When KTlBeI4 (P2_1/m) is calculated with r2SCAN+rVV10, the band centre from the valence band top (filled shells, I 5p) is -1.23 eV. We ran r2SCAN+U+rVV10 on Cs2TlMoCl6 (Fm-3m) and found that its band centre from the valence band top (filled shells, Mo 4d) is -2.33 eV, its electrons per atom (filled shells, Cl 3p) is 5.5 and its band centre from the valence band top (filled shells, Cl 3p) is -2.05 eV. When LuMg2Cr3S8 (R-3m) is calculated with r2SCAN, the band centre from the valence band top (filled shells, S 3p) is -2.45 eV. When Cs2Li2SnBr6 (C2/m) is calculated with r2SCAN+rVV10, the band centre from the valence band top (filled shells, Br 4p) is -2.09 eV. We ran r2SCAN+rVV10 on RbCuThTe3 (Cmcm) and found that its band centre from the valence band top (filled shells, Th 5f) is -1.18 eV, its electrons per atom (filled shells, Te 5s) is 1.7, its band centre from the valence band top (filled shells, Te 5s) is -10.47 eV, its electrons per atom (filled shells, Te 5p) is 4.6 and its band centre from the valence band top (filled shells, Te 5p) is -2.09 eV. We ran r2SCAN+rVV10 on SbAt3Cl8 (P-1) and found that its band centre from the valence band top (filled shells, Cl 3p) is -2.84 eV. We ran r2SCAN+rVV10 on CaCm2Te4 (P2/m) and found that its band centre from the valence band top (filled shells, Te 5p) is -1.89 eV. We ran r2SCAN+rVV10 on KRaAsS4 (P2_1/m) and found that its band centre from the valence band top (filled shells, S 3p) is -1.64 eV.